Compound  Symmetry  Theory  Remark  Result
hexagonal Zn(0001) on cubic AlAs(110)  -  r2SCAN+rVV10 with HSE06 band edges  this method failed a lab check: a barrier's change between two metals on one substrate  n-type Schottky barrier height 0.888 eV; p-type Schottky barrier height 1.09 eV
GaAl2P2Sb  Imm2, orthorhombic  PET-OMAD-S+D3(BJ) (machine-learned potential)  -  Debye temperature (elastic) 350.1 K
CuPtTaO6  P42nm  r2SCAN+U  -  magnitude of m_s(Cu) with SOC 0.87 μ_B; magnitude of m_s(Pt) with SOC 0.17 μ_B; magnitude of m_s(O) with SOC 0.13 μ_B; net μ_spin (SOC) 1.89 μB per formula unit
Si0.90625Ge0.09375/Si0.1875Ge0.8125 on Si0.5Ge0.5(001)  -  HSE06+SOC  -  band offset CBM(second layer) − CBM(first layer) 0.539 eV; band offset VBM(first layer) − VBM(second layer) -0.546 eV; computed bandgap of the first layer 0.819 eV; computed bandgap of the second layer 0.812 eV
C16H20Cl2FeMnN6O2  P-1, triclinic  r2SCAN+SOC  -  magnetocrystalline anisotropy constant 0.0093 MJ/m³; magneto-crystalline anisotropy energy E_MCA 0.027 meV per magnetic atom; total spin magnetisation (μ₀M_spin) 0.13 T
K2PdP2  Cmcm  r2SCAN+rVV10  -  root-mean-square displacement of K along one axis at 0 K 0.067 angstrom; root-mean-square displacement of Pd along one axis at 0 K 0.044 angstrom; root-mean-square displacement of P along one axis at 0 K 0.058 angstrom
tetragonal Ga2AsP(001) [zincblende (100)] with a tetragonal SrS2(112) overlayer  -  r2SCAN+rVV10  -  work of separation 0.972 J m⁻²; minimum interfacial distance 2.30 angstrom; interface dipole -1.14 eV
Ge3O4  Pbam, orthorhombic  r2SCAN  -  V/N 12.9 Å³ per atom